With r2SCAN, we obtain for MgCN2 [I-42d] a NN C–N separation of 1.22 Å and a NN Mg–N separation of 2.04 Å.
With r²SCAN+U, we obtain for ScNiAg₂F₇ [Imm2] a density of 4.94 g cm⁻³.
With r²SCAN+rVV10, we obtain for Pnna SnWO4(010) on P63/mmc Al5C3N(0001) an interfacial work of separation of 0.277 J m-2, a minimum distance across the interface d_min of 2.97 Å and an interface dipole potential of 0.0720 eV.
With rVV10, we obtain for ordered ZrS₁.₂₅Te₀.₇₅ [P3m1] a lowest zone-center optical phonon frequency (negative if imaginary) of 14.23 cm⁻¹.